DFT results

Formula	Symmetry	System	Functional	Result
Au2MgZn	P4/mmm	on the lattice of Au2AgZn	DFT (PBEsol)	frequency of the lowest Γ-point optical mode (negative values denote imaginary frequencies) 59.37 cm⁻¹
CaHfIr	P4/nmm, #129	-	DFT (r2SCAN)	bulk modulus 73 GPa